First-principles data

Q: What does r²SCAN give for FrZn2F6 [P-31m, no. 162]?
A: The DOS at the Fermi level (SOC included) is 0.53 per eV per atom.

Q: What does HSE06 give for the (11-20) Al2AsSb surface [P3m1, no. 156] (4.2 Å thick film)?
A: The surface ionisation energy is 5.89 eV.